Computed values

[r²SCAN+U shifted to the HSE06 gap] VSi2O6 (C2/c, #15): calculated onset above band gap = 0.03 eV, onset of direct absorption at 10 per μm = 4.48 eV, direct absorption at 589 nm = 0.00 per μm, efficiency of an ideal solar cell 0.5 μm thick by direct absorption = 8.2 %
[r²SCAN+U shifted to the HSE06 gap] MgMn4O8 (P-1, #2): calculated onset above band gap = 0.28 eV, onset of direct absorption at 10 per μm = 4.12 eV, direct absorption at 589 nm = 0.00 per μm, efficiency of an ideal solar cell 0.5 μm thick by direct absorption = 6.6 %